First-principles data

1. trigonal ordered Ga0.5Al0.5As0.5Sb0.5 in P3m1: DFT-LDA conventional cell volume (4 atoms) 100.1 Å³
2. rhombohedral TaAlCoCu3 in R3m: PET-OMat-S (machine-learned potential) conventional cell volume (hexagonal axes) 235.6 Å³, number of formula units Z 3
3. GdIrSi3 in I4mm: r2SCAN meta-GGA conventional cell volume (10 atoms) 172.0 Å³
4. HfTeHBr in R3m: r2SCAN+D3(BJ) conventional cell volume (hexagonal axes) 249.3 Å³, number of formula units Z 3